Computed values

Crystal	Space group	Functional	ΔEf [eV per atom]
orthorhombic Hf5BiSi5BO24	Imm2, orthorhombic	r2SCAN+rVV10	-3.18